Computed values

| Compound | Symmetry | Functional | Result |
|---|---|---|---|
| Hf3TiRh4Bi4 | P-43m | rSCAN | volume of the unit cell 255.0 Å³; number of atoms in the cell 12; volume per atom 21.25 Å³ |
| α-zirconium | P6_3/mmc | revPBE+D3 | conventional cell volume 44.16 Å³; number of atoms in the cell 2 |
| Ti3Pt2Si | P4/mmm | r2SCAN | unit-cell volume (6 atoms) 89.50 Å³ |
| vanadium arsenide (VAs) | P6_3/mmc | PBE | unit cell volume (Z = 2) 61.07 Å³ |
| FeCo5Cd2 | I4/mmm | LDA | volume of the conventional unit cell 194.2 Å³; number of formula units Z 2 |
| NaCl-type praseodymium arsenide | - | BEEF-vdW | volume of the conventional unit cell (Z = 4) 228.1 Å³ |
| MoMn2Pt | C2/m | MACE-MPA-0 (machine-learned potential) | conventional cell volume 112.8 Å³; number of atoms in the cell 8 |
| ScAu2Si2 | I4/mmm | r2SCAN | volume of the conventional unit cell 175.6 Å³; number of atoms in the cell 10 |